Calculations on Li2CaSe2 [P-3m1] with PET-OMat-S (machine-learned potential) yield a B0 of 40 GPa. Experimentally, CoP3 (Im-3) has a bulk modulus of 152 GPa (skutterudite). Calculations on cobalt triphosphide skutterudite with PBEsol yield a B0 of 167 GPa.